First-principles data

Formula & Space group & Case & Theory & Remark & Result \\
\hline
NiNb2O6 & Pbcn & - & revTPSS & in its own antiferromagnetic order & net spin moment 0.0 μB/atom \\
AlSc2Si & Amm2, No. 38 & - & DFT-r2SCAN & - & mean interband ε″ (800–2500 nm) 23 \\
Ni3Cu5 & Cmmm, No. 65 & - & DFT-PBEsol & - & ΔE_f 0.0 eV/atom \\
Ba3Si4P6 & P21/m, No. 11 & - & DFT-r2SCAN & - & electron effective mass along a 0.18 mₑ; conduction-band effective mass normal to the (001) plane 1.2 mₑ; effective electron mass in the b direction 1.6 mₑ \\
Sc6AuO12 & R-3, No. 148 & - & DFT-r2SCAN & - & atomic volume 11 Å³/atom \\
MnCr3 & P4/mmm, No. 123 & - & DFT-r2SCAN & - & μ_Mn 3.55 Bohr magnetons \\
Sc2Rh3Zn & P-3m1 & - & DFT-r2SCAN & - & hyperbolic bandwidth 0.00 eV; mean interband ε″ (800–2500 nm) 40 \\
HfGa2MgO6 & R3, No. 146 & - & DFT-r2SCAN & - & band gap pressure coefficient 55.4 meV/GPa; calculated slope of E_g versus the natural logarithm of volume -10.3 eV; calculated logarithmic volume derivative of the minimum direct bandgap -10.3 eV; B 186 GPa \\
UMg2Rb3Se6 & C2/m, No. 12 & - & r²SCAN+rVV10 & - & effective electron mass in the b direction 5.0 mₑ; electron effective mass along a 7.8 mₑ; conduction-band effective mass normal to the (001) plane 21 mₑ \\
Ag2InGaTe2Se2 & C2 & holes & r²SCAN with spin–orbit coupling & The undoped crystal's own electrons and holes change the coefficient by 10 μV/K or more up to 10¹⁸ per cm³ at 600 K and up to 10¹⁹ at 900 K, and the second set's often at heavier doping and lower temperature too. Those values, of which some even have their sign reversed, hang on the gap, and on giving electrons and holes the same relaxation time. r2SCAN usually makes a gap too narrow. HSE06 gives these bands a gap of 0.99 eV & maximum PF/τ at 300 K 6.4 ×10¹⁰ W/(m K² s); maximum PF/τ at 600 K 19 ×10¹⁰ W/(m K² s); maximum PF/τ at 900 K 32 ×10¹⁰ W/(m K² s) \\
Na2TlGaBr4 & P2/m & - & DFT-r2SCAN & - & r2SCAN band gap without spin-orbit coupling 3.04 eV \\
TbRbP4O12 & P21/c, No. 14 & - & DFT-r2SCAN & - & average partial charge on rubidium by Bader partitioning 0.91 e; average partial charge on terbium by Bader partitioning 2.38 e; average partial charge on phosphorus by Bader partitioning 3.87 e; average partial charge on oxygen by Bader partitioning -1.57 e \\
NbTiBa2O6 & Fm-3m, No. 225 & (111) surface plane, top layer half a plane of Ti, then BaO3 & DFT-r2SCAN & - & work function Φ 3.0 eV \\
huntite-type GdFe3B4O12 & - & - & DFT-PBEsol & - & single-crystal elastic constant C33 197 GPa; single-crystal elastic constant C44 40.7 GPa; single-crystal elastic constant C66 59.7 GPa \\
Zn4AuCu15 & P4/mmm, No. 123 & - & DFT-r2SCAN & - & first-neighbor distance r(Cu–Cu) 2.55 Å; Cu–Zn nearest-neighbor distance 2.55 Å; Cu–Au nearest-neighbor distance 2.59 Å \\
NiEuLiF6 & P-31c, No. 163 & - & r²SCAN+U & - & energy above the ground-state hull 41 meV/atom; calculated density 4.90 g/cm^3 \\